Computed values

Crystal, Space group, Case, Method, Remark, Result
sodium bis(oxalato)borate, Cmcm, -, r2SCAN meta-GGA, -, elastic shear modulus 13.8 GPa; Young's modulus (Y) 34.5 GPa; transverse contraction ratio 0.25; volumetric mass density 2.15 g/cc; bulk modulus (K) 19.2 GPa; A_U 4.5
In2SiTe, I-42d, -, r2SCAN and r2SCAN+rVV10, signs depend on the cell's orientation, ionic Pockels coefficient r63 0.03 pm/V; ionic Pockels coefficient r41 -0.11 pm/V
CrCoNi3, Cm, -, DFT (PBEsol), -, net magnetic moment μ 0.26 μB/atom
ScNi2Al5, I4/mmm, -, r2SCAN meta-GGA, -, wavelength of the dip in R(λ) 510 nm; dip reflectance 47 %
Ba2TiS2Te2, I4/mmm, at the lattice parameters of Ba2ZrS2Te2, DFT (PBEsol), -, density of states within about 0.2 eV of the Fermi energy 0.280 states/eV per atom
trigonal Ge2Sb2Te5(0001) on orthorhombic Cd2GeAs4(100), -, -, r2SCAN+rVV10, -, work of interfacial separation 0.36 J m⁻²; shortest interatomic distance across the interface 2.69 Å; interfacial dipole energy -0.58 eV
LiBaMnO3, Cmcm, T = 300 K, r2SCAN+U, -, frequency below which phonons contribute 50% of κ_L 70 1/cm; frequency below which phonons contribute 90% of κ_L 289 1/cm
W7Mn, R-3m, -, r2SCAN meta-GGA, -, magnitude of m_s(Mn) with SOC 3.05 μB
tetragonal NiF2(110)/thortveitite-type In2Si2O7(010) heterointerface, -, -, r2SCAN+rVV10 with HSE06 band edges, -, valence-band offset (film minus the substrate) -0.183 eV; conduction-band offset (film minus the substrate) 1.03 eV
YTiO3Br, C2/m, -, r2SCAN meta-GGA, -, electric field gradient V_zz at Br -3.44 ×10²¹ V/m²; EFG asymmetry parameter η at the Br site 0.88; modulus of the bromine nuclear quadrupole coupling e²Qq/h 25.7 MHz; position of the highest-frequency peak in the bromine NQR spectrum 14.4 MHz
VWO4, P-1, -, r2SCAN+U, -, formation enthalpy -2.30 eV per atom
Ga2AlTe3, C2/m, -, r2SCAN+rVV10, -, volumetric mass density 4.92 g/cc; energy above the lowest-energy combination of other phases 0 meV per atom; atomization energy per atom 3.32 eV per atom
CaYRhPd, P4mm, -, r2SCAN meta-GGA, -, (ρλ)_max (worst transport axis) 34.1 ×10⁻¹⁶ Ω m²
Ca2Pd4As3P, P-4m2, -, r2SCAN meta-GGA, -, incompressibility 105 GPa
LaY2Cu, P4mm, -, r2SCAN meta-GGA, -, real part ε_1 of the complex permittivity for 633 nm light -5.3; absorptive part ε_2 of the complex permittivity for 633 nm light 14
BiSb3S6, P2_1/m, -, HSE06+SOC, -, intrinsic σ/τ at 600 K 4.3e-05 ×10¹⁸ per Ω m s; intrinsic σ/τ at 900 K 0.0036 ×10¹⁸ per Ω m s
TiMn2O6, P-31m, -, r2SCAN meta-GGA, not the ground state; without LO-TO splitting, highest optical phonon frequency at Γ 765 1/cm
Sn4SbTeSe2, P2/m, -, r2SCAN+rVV10, -, interband contribution to ε_2 at 0.5 eV 27; interband contribution to ε_2 at 0.75 eV 7.5; interband contribution to ε_2 at 1 eV 11; interband contribution to ε_2 at 1.25 eV 35; interband contribution to ε_2 at 1.5 eV 70; interband contribution to ε_2 at 2 eV 38
YRh on AlGaN2(0001), -, -, r2SCAN meta-GGA, -, interfacial energy 0.86 J m⁻²
Ti3InN, Pm-3m, -, HSEsol, -, computed electronic band gap 0.00 eV
Mn3O(PO4)3, P21/m, -, r2SCAN+U, -, computed electronic band gap 0.00 eV
Co4Ni4AsP3, I4mm, at 5 GPa, PBEsol+DMFT, -, maximum PM-phase persistent d-shell moment 0.052 μB; largest instantaneous d-electron local moment 1.355 μB; m*/m_band 1.327
scandium dioxide, Fm-3m, -, MACE-MPA-0 (machine-learned potential), -, cell volume per atom 11.3 Å^3/atom
BaMo(PO4)2, C2/m, -, r2SCAN+U, -, formation enthalpy -2.70 eV per atom